Computed values

MnV2O4 [Fd-3m] by r2SCANh -> cell volume V (Z = 8) 612.1 Å³
FeNi2S4 [C2/m] by r2SCAN meta-GGA (remark: doubtful) -> unit cell volume (Z = 2) 216.0 Å³, volume per atom 15.43 Å³
rhombohedral Fe6Ga [No. 166] by r2SCAN meta-GGA -> unit cell volume (hexagonal axes) 250.3 Å³, number of formula units Z 3
tetragonal MgCd2Hg2Se5 [No. 119] by DFT-LDA -> volume of the conventional unit cell 545.4 Å³, number of formula units Z 2, volume per atom 27.27 Å³
orthorhombic Cr2NbO6 [No. 43] by r2SCAN+U -> unit-cell volume (Z = 16) 1499 Å³
Pt4CuZn [P4/mmm] by r2SCAN meta-GGA -> conventional cell volume (6 atoms) 85.80 Å³
tetragonal Hf2Pt3 [No. 139] by GGA-PBEsol -> unit cell volume 172.9 Å³, number of atoms in the cell 10
cubic MoRu2 [No. 227] by PET-MAD-S 1.6 (machine-learned potential) -> unit-cell volume (24 atoms) 354.7 Å³
hexagonal Dy5Tl3 [No. 193] by GGA-PBE -> unit cell volume 469.4 Å³, number of formula units Z 2, volume per atom 29.34 Å³
monoclinic Sm(IO3)3 (samarium(III) iodate) [No. 14] by r2SCAN meta-GGA -> unit cell volume 824.2 Å³, number of atoms in the cell 52, volume per atom 15.85 Å³
Cd3Al2SnO8 [Cm] by GGA-PBEsol -> volume of the unit cell 342.8 Å³, number of formula units Z 2
α-quartz germanium(IV) oxide by GGA-PBE -> unit cell volume (Z = 3) 129.1 Å³, volume per atom 14.34 Å³
UO [Fm-3m] by r2SCAN meta-GGA -> volume of the unit cell (Z = 4) 115.8 Å³
monoclinic LaWO4 [No. 15] by GGA-PBEsol -> unit cell volume (24 atoms) 321.0 Å³, volume per atom 13.37 Å³
Rb2LiYBr6 elpasolite by mBEEF -> unit cell volume (Z = 4) 1343 Å³
orthorhombic BaSrZr2O6 [No. 44] by MACE-MPA-0 (machine-learned potential) -> unit cell volume (20 atoms) 298.4 Å³
Mg3In2Cl8 [P63/mmc] by r2SCAN+rVV10 -> volume of the unit cell 687.4 Å³, number of atoms in the cell 26, volume per atom 26.44 Å³
NaCuMnSe3 [P21/m] by r2SCAN meta-GGA -> cell volume 250.0 Å³, number of atoms in the cell 12
tetragonal ordered Ge0.75Sn0.25 [No. 115] by PET-OMat-S (machine-learned potential) -> unit cell volume (4 atoms) 108.1 Å³
tetragonal MgCuAs [No. 129] by HSE06 hybrid DFT -> unit cell volume (Z = 2) 99.48 Å³
Zr3Co2Cu [P4/mmm] by EAM (force field) -> volume of the unit cell 96.74 Å³, number of atoms in the cell 6
trigonal ZnSi5P [No. 164] by r2SCAN+rVV10 -> cell volume V 275.5 Å³, number of formula units Z 2, volume per atom 19.68 Å³
tetragonal LiH2N [No. 113] by r2SCAN+D3(BJ) -> unit-cell volume 57.88 Å³, number of atoms in the cell 8
BaHf3Ti6C6O6 [C2/m] by r2SCAN meta-GGA -> unit cell volume 570.2 Å³, number of atoms in the cell 44, volume per atom 12.96 Å³
AlB2-type zirconium boride by r2SCAN meta-GGA -> unit-cell volume 30.85 Å³, number of formula units Z 1
AuAg2In [Pmmm] by OFR2 -> conventional cell volume (Z = 1) 71.61 Å³
tetragonal SrAl2HfO6 [No. 121] by SevenNet-l3i5 (machine-learned potential) -> conventional cell volume (20 atoms) 206.0 Å³, volume per atom 10.30 Å³
wurtzite cadmium(II) telluride by r2SCAN+rVV10 -> conventional cell volume (Z = 2) 138.6 Å³
trigonal NbS2 (niobium(IV) sulfide) [No. 164] by PBE+D3(BJ) -> cell volume (3 atoms) 54.53 Å³
orthorhombic SrGa2Al2 [No. 44] by GGA-PBEsol -> unit cell volume 212.8 Å³, number of formula units Z 2
orthorhombic Na2MnVF7 [No. 74] by PBE+U -> cell volume 622.6 Å³, number of atoms in the cell 44
tetragonal BaSrHfSnO6 [No. 84] by SevenNet-l3i5 (machine-learned potential) -> unit cell volume 286.7 Å³, number of formula units Z 2